Calculated properties

Mg2CdBr6 (space group C2/m, no. 12) by PET-OMat-S+D3(BJ) (machine-learned potential) (remark: without LO-TO splitting) => maximum zone-center phonon frequency (no LO-TO splitting) 282 1/cm
Zr5MnRh4 (space group P4/mmm, no. 123) by PET-OMat-S (machine-learned potential) (remark: without LO-TO splitting) => maximum zone-center phonon frequency (no LO-TO splitting) 241 1/cm
Na3Li3Lu4O9 (space group P2/m, no. 10) by HSE06 (remark: without LO-TO splitting) => maximum zone-center phonon frequency (no LO-TO splitting) 770 1/cm
L12 Ni3Fe, -3% [110] uniaxial strain by r²SCAN (remark: without LO-TO splitting) => maximum zone-center phonon frequency (no LO-TO splitting) 316 1/cm
InSbO2 (space group R-3m, no. 166) by PBEsol (remark: without LO-TO splitting) => maximum zone-center phonon frequency (no LO-TO splitting) 510 1/cm
Ba4Bi3O10 (space group I4/mmm) by r²SCAN (remark: has imaginary modes; without LO-TO splitting) => maximum zone-center phonon frequency (no LO-TO splitting) 498 1/cm
CaNbO3 (space group R3c) by PBEsol (remark: without LO-TO splitting) => maximum zone-center phonon frequency (no LO-TO splitting) 712 1/cm
Pt2CoIn (space group P4/mmm, no. 123), at the lattice parameters of Pt2AuIn by PET-OMat-S (machine-learned potential) (remark: without LO-TO splitting) => maximum zone-center phonon frequency (no LO-TO splitting) 150 1/cm
ZnBeTe2 (space group I-42d) by r²SCAN+rVV10 (remark: without LO-TO splitting) => maximum zone-center phonon frequency (no LO-TO splitting) 473 1/cm
TaFeRhZn (space group F-43m, no. 216) by MACE-MPA-0 (machine-learned potential) (remark: without LO-TO splitting) => maximum zone-center phonon frequency (no LO-TO splitting) 216 1/cm
KBi2CuS4 (space group Cmc21, no. 36) by r²SCAN (remark: without LO-TO splitting) => maximum zone-center phonon frequency (no LO-TO splitting) 275 1/cm
Ba2CN2O (space group R-3m) by MACE-MPA-0 (machine-learned potential) (remark: without LO-TO splitting) => maximum zone-center phonon frequency (no LO-TO splitting) 2082 1/cm